Computed values

Within G0W0 from r2SCAN, monoclinic B2O4V [P2_1] (start: r²SCAN) is found to have a G0W0 quasiparticle band gap (r2SCAN starting point) of 4.75 eV, a G0W0/r2SCAN lowest spin-allowed direct bandgap of 4.75 eV, an energy separation between spin-up and spin-down conduction band edges from one-shot GW on r2SCAN of 0.00 eV and a quasiparticle spin splitting of the VB edge in r²SCAN-based G_0W_0 of 0.00 eV.